Simulation summary

Cu<sub>2</sub>F<sub>6</sub>Ti (P-31m, No. 162) / LDA+U / volume of the unit cell: 102.0 Å³ / number of formula units Z: 1 / volume per atom: 11.33 Å³
Lu<sub>3</sub>Zr (Pm-3m, No. 221) / GGA-PBEsol / unit cell volume (Z = 1): 102.1 Å³ / volume per atom: 25.53 Å³
BaClHO (P6<sub>3</sub>mc, No. 186) / r²SCAN / volume of the unit cell (8 atoms): 176.4 Å³
BaCaH<sub>3</sub> (Pm-3m, No. 221) / r²SCAN / volume of the unit cell: 88.00 Å³ / number of formula units Z: 1 / volume per atom: 17.60 Å³